Calculated properties

PBEsol predicts that neptunium trihydride (NpH3) (P-3m1, No. 164) has a cell volume V of 73.42 Å³ and a number of formula units Z of 2.